Crystal & Symmetry & Case & Method & Result \\
\hline
Mg$_{3}$Sr$_{4}$ & Cmmm & point defect Li$_{Mg}$, 1 in 12 & DFT (r2SCAN) & substitution energy 0.09 eV \\
Ca$_{5}$GeSe$_{6}$ & C2/m & hole-type charge carriers & HSE06 with spin–orbit coupling & Seebeck coefficient S at T = 900 K and doping concentration 1e+18 cm⁻³ 758 uV/K; Seebeck coefficient S at T = 900 K and doping concentration 1e+19 cm⁻³ 560 uV/K; Seebeck coefficient S at T = 900 K and doping concentration 1e+20 cm⁻³ 362 uV/K; Seebeck coefficient S at T = 900 K and doping concentration 1e+21 cm⁻³ 165 uV/K \\